Calculated properties

When monoclinic YBi2InO6 in #14 is calculated with r2SCAN meta-GGA, the 5s orbital population per In atom (occupied states) is 0.6, the In 5s-band center vs. VBM (occupied states) is -5.23 eV, the 5p orbital population per In atom (occupied states) is 0.7, the In 5p-band center vs. VBM (occupied states) is -3.63 eV, the 2p orbital population per O atom (occupied states) is 5.0 and the O 2p-band center vs. VBM (occupied states) is -2.38 eV. We ran r2SCAN+rVV10 on monoclinic C2H8Br2N4S2Se in #14 and found that its 4p orbital population per Se atom (occupied states) is 3.7, its Se 4p-band center vs. VBM (occupied states) is -2.82 eV, its 3p orbital population per S atom (occupied states) is 3.9, its S 3p-band center vs. VBM (occupied states) is -2.91 eV, its 4p orbital population per Br atom (occupied states) is 5.6 and its Br 4p-band center vs. VBM (occupied states) is -0.77 eV. We ran r2SCAN+rVV10 on Rb3Ac3NpSe8 in R-3m and found that its 4p orbital population per Rb atom (occupied states) is 6.0, its Rb 4p-band center vs. VBM (occupied states) is -10.23 eV, its 6d orbital population per Ac atom (occupied states) is 1.7, its 5f orbital population per Ac atom (occupied states) is 0.4, its Ac 5f-band center vs. VBM (occupied states) is -2.14 eV and its 6d orbital population per Np atom (occupied states) is 2.2. When Pd2ZnSi2 in C2/m is calculated with r2SCAN meta-GGA, the 4d orbital population per Pd atom (occupied states) is 9.3, the band center ε_4d − EF of occupied Pd states is -4.06 eV, the 3d orbital population per Zn atom (occupied states) is 10, the band center ε_3d − EF of occupied Zn states is -7.50 eV, the 3p orbital population per Si atom (occupied states) is 2.9 and the band center ε_3p − EF of occupied Si states is -4.04 eV. We ran r2SCAN meta-GGA on orthorhombic Y3SiSe2 in #71 and found that its 4d orbital population per Y atom (occupied states) is 2.0, its 3p orbital population per Si atom (occupied states) is 3.3, its band center ε_3p − EF of occupied Si states is -2.02 eV, its 4p orbital population per Se atom (occupied states) is 4.7 and its band center ε_4p − EF of occupied Se states is -4.74 eV. When orthorhombic CsKTlSb in #38 is calculated with r2SCAN+rVV10, the 6p orbital population per Tl atom (occupied states) is 1.9, the 5s orbital population per Sb atom (occupied states) is 1.7, the Sb 5s-band center vs. VBM (occupied states) is -7.99 eV, the 5p orbital population per Sb atom (occupied states) is 4.0 and the Sb 5p-band center vs. VBM (occupied states) is -1.01 eV. When ThFe2Ge2 in I4/mmm is calculated with r2SCAN meta-GGA, the 6d orbital population per Th atom (occupied states) is 2.9, the band center ε_6d − EF of occupied Th states is -2.92 eV, the 5f orbital population per Th atom (occupied states) is 0.5, the band center ε_5f − EF of occupied Th states is -1.97 eV, the 3d orbital population per Fe atom (occupied states) is 6.7 and the band center ε_3d − EF of occupied Fe states is -2.73 eV. When Y6Au2Se3S in C2/m is calculated with r2SCAN meta-GGA, the 4d orbital population per Y atom (occupied states) is 2.1, the band center ε_4d − EF of occupied Y states is -3.06 eV, the 5d orbital population per Au atom (occupied states) is 9.5, the band center ε_5d − EF of occupied Au states is -5.23 eV, the 4p orbital population per Se atom (occupied states) is 4.7 and the band center ε_4p − EF of occupied Se states is -4.70 eV. We ran r2SCAN+rVV10 on orthorhombic N2H7I in #60 and found that its 2p orbital population per N atom (occupied states) is 4.3, its N 2p-band center vs. VBM (occupied states) is -6.25 eV, its 1s orbital population per H atom (occupied states) is 0.5, its H 1s-band center vs. VBM (occupied states) is -7.04 eV, its 5p orbital population per I atom (occupied states) is 5.7 and its I 5p-band center vs. VBM (occupied states) is -0.35 eV. When monoclinic SbAs in #12 is calculated with r2SCAN+rVV10, the 5s orbital population per Sb atom (occupied states) is 1.8, the band center ε_5s − EF of occupied Sb states is -9.13 eV, the 5p orbital population per Sb atom (occupied states) is 3.0, the band center ε_5p − EF of occupied Sb states is -3.34 eV, the 4s orbital population per As atom (occupied states) is 1.8 and the band center ε_4s − EF of occupied As states is -11.00 eV. When TiNbAs in Pmmn is calculated with r2SCAN meta-GGA, the 3d orbital population per Ti atom (occupied states) is 3.0, the band center ε_3d − EF of occupied Ti states is -1.88 eV, the 4d orbital population per Nb atom (occupied states) is 4.4, the band center ε_4d − EF of occupied Nb states is -2.63 eV, the 4s orbital population per As atom (occupied states) is 1.5 and the band center ε_4s − EF of occupied As states is -12.24 eV. When orthorhombic WNiPd in #63 is calculated with r2SCAN meta-GGA, the 5d orbital population per W atom (occupied states) is 5.0, the band center ε_5d − EF of occupied W states is -3.24 eV, the 3d orbital population per Ni atom (occupied states) is 8.8, the band center ε_3d − EF of occupied Ni states is -2.49 eV, the 4d orbital population per Pd atom (occupied states) is 9.2 and the band center ε_4d − EF of occupied Pd states is -3.94 eV. When orthorhombic Co2TaTe2 in #62 is calculated with r2SCAN+rVV10, the 5p orbital population per Te atom (occupied states) is 4.2 and the band center ε_5p − EF of occupied Te states is -3.76 eV. We ran r2SCAN meta-GGA on Ti8ZnSb2 in C2/m and found that its 5p orbital population per Sb atom (occupied states) is 3.8 and its band center ε_5p − EF of occupied Sb states is -3.74 eV. When tetragonal Li3NiOF3 in #123 is calculated with r2SCAN+U, the 3d orbital population per Ni atom (occupied states) is 8.2, the Ni 3d-band center vs. VBM (occupied states) is -2.95 eV, the 2p orbital population per O atom (occupied states) is 5.3, the O 2p-band center vs. VBM (occupied states) is -2.81 eV, the 2p orbital population per F atom (occupied states) is 5.8 and the F 2p-band center vs. VBM (occupied states) is -5.10 eV. We ran r2SCAN meta-GGA on Hf4Al3C6 in P63/mmc and found that its 5d orbital population per Hf atom (occupied states) is 2.8, its 3p orbital population per Al atom (occupied states) is 1.5, its 2p orbital population per C atom (occupied states) is 3.6 and its band center ε_2p − EF of occupied C states is -3.79 eV. When tetragonal Ti2VO6 in #136 is calculated with r2SCAN+U, the 3d orbital population per Ti atom (occupied states) is 1.8, the Ti 3d-band center vs. VBM (occupied states) is -4.27 eV, the 3d orbital population per V atom (occupied states) is 2.9, the V 3d-band center vs. VBM (occupied states) is -3.31 eV, the 2p orbital population per O atom (occupied states) is 4.9 and the O 2p-band center vs. VBM (occupied states) is -3.46 eV. We ran r2SCAN meta-GGA on Sc6CSb2 in Fm-3m and found that its 5p orbital population per Sb atom (occupied states) is 4.0 and its band center ε_5p − EF of occupied Sb states is -3.83 eV. We ran r2SCAN+rVV10 on monoclinic PdTe5 in #10 and found that its 4d orbital population per Pd atom (occupied states) is 9.1, its band center ε_4d − EF of occupied Pd states is -3.71 eV, its 5s orbital population per Te atom (occupied states) is 1.9, its band center ε_5s − EF of occupied Te states is -11.55 eV, its 5p orbital population per Te atom (occupied states) is 4.0 and its band center ε_5p − EF of occupied Te states is -3.34 eV. When triclinic NbPd4Cu5 in #2 is calculated with r2SCAN meta-GGA, the 4d orbital population per Nb atom (occupied states) is 4.2, the band center ε_4d − EF of occupied Nb states is -3.23 eV, the 4d orbital population per Pd atom (occupied states) is 9.3, the band center ε_4d − EF of occupied Pd states is -3.41 eV, the 3d orbital population per Cu atom (occupied states) is 9.7 and the band center ε_3d − EF of occupied Cu states is -2.71 eV. We ran r2SCAN meta-GGA on hexagonal TmCuSn in #194 and found that its 5p orbital population per Sn atom (occupied states) is 3.4 and its band center ε_5p − EF of occupied Sn states is -2.77 eV. When hexagonal BaSn5 in #191 is calculated with r2SCAN meta-GGA, the 5p orbital population per Ba atom (occupied states) is 6.0, the band center ε_5p − EF of occupied Ba states is -14.15 eV, the 5s orbital population per Sn atom (occupied states) is 1.6, the band center ε_5s − EF of occupied Sn states is -6.84 eV, the 5p orbital population per Sn atom (occupied states) is 2.6 and the band center ε_5p − EF of occupied Sn states is -2.92 eV. We ran r2SCAN meta-GGA on YNiRhGe2 in I-4m2 and found that its 4d orbital population per Y atom (occupied states) is 2.1, its band center ε_4d − EF of occupied Y states is -2.80 eV, its 3d orbital population per Ni atom (occupied states) is 8.8, its band center ε_3d − EF of occupied Ni states is -2.30 eV, its 4d orbital population per Rh atom (occupied states) is 8.4 and its band center ε_4d − EF of occupied Rh states is -3.12 eV. When ferroelectric (NH4)2SO4 is calculated with r2SCAN+rVV10, the 2p orbital population per O atom (occupied states) is 4.9 and the O 2p-band center vs. VBM (occupied states) is -2.31 eV. We ran r2SCAN meta-GGA on rhombohedral KLi2Cu3As2 in #166 and found that its 4p orbital population per As atom (occupied states) is 4.4 and its As 4p-band center vs. VBM (occupied states) is -2.65 eV. When Sr3Si4P6 in P21/m is calculated with r2SCAN meta-GGA, the 3p orbital population per Si atom (occupied states) is 2.5, the 3p orbital population per P atom (occupied states) is 4.2 and the P 3p-band center vs. VBM (occupied states) is -2.64 eV. We ran r2SCAN+rVV10 on rhombohedral Ra2PBr in #166 and found that its 3p orbital population per P atom (occupied states) is 5.0, its P 3p-band center vs. VBM (occupied states) is -0.35 eV, its 4p orbital population per Br atom (occupied states) is 5.8 and its Br 4p-band center vs. VBM (occupied states) is -4.11 eV. We ran r2SCAN+rVV10 on tetragonal Na5AcBr8 in #82 and found that its 6d orbital population per Ac atom (occupied states) is 1.7, its 5f orbital population per Ac atom (occupied states) is 0.4, its Ac 5f-band center vs. VBM (occupied states) is -1.14 eV, its 4p orbital population per Br atom (occupied states) is 5.6 and its Br 4p-band center vs. VBM (occupied states) is -1.13 eV. We ran r2SCAN meta-GGA on Zr4C3 in C2/m and found that its 4d orbital population per Zr atom (occupied states) is 2.8, its 2p orbital population per C atom (occupied states) is 3.3 and its band center ε_2p − EF of occupied C states is -3.03 eV. We ran r2SCAN+rVV10 on tetragonal CH5B9Br5Cs in #129 and found that its 5p orbital population per Cs atom (occupied states) is 6.0, its Cs 5p-band center vs. VBM (occupied states) is -6.99 eV, its 2p orbital population per B atom (occupied states) is 2.3, its 2p orbital population per C atom (occupied states) is 3.3, its 1s orbital population per H atom (occupied states) is 0.9 and its H 1s-band center vs. VBM (occupied states) is -3.78 eV. We ran r2SCAN+rVV10 on triclinic C7H2BrF4NO in #2 and found that its 2p orbital population per C atom (occupied states) is 2.4, its C 2p-band center vs. VBM (occupied states) is -5.90 eV, its 1s orbital population per H atom (occupied states) is 0.5, its H 1s-band center vs. VBM (occupied states) is -6.74 eV, its 2p orbital population per O atom (occupied states) is 4.5 and its O 2p-band center vs. VBM (occupied states) is -4.54 eV. When triclinic C15H17ClN2O in #2 is calculated with r2SCAN+rVV10, the 2p orbital population per C atom (occupied states) is 2.8, the C 2p-band center vs. VBM (occupied states) is -5.59 eV, the 1s orbital population per H atom (occupied states) is 0.6, the H 1s-band center vs. VBM (occupied states) is -6.40 eV, the 2p orbital population per O atom (occupied states) is 5.0 and the O 2p-band center vs. VBM (occupied states) is -4.67 eV.